When AlLa2 (C2/c) is calculated with GGA-PBEsol (remark: without LO-TO splitting), the highest Γ-point phonon frequency is 204 cm-1.

When full-Heusler Co2FeSi is calculated with r²SCAN (remark: without LO-TO splitting), the highest Γ-point phonon frequency is 331 cm-1.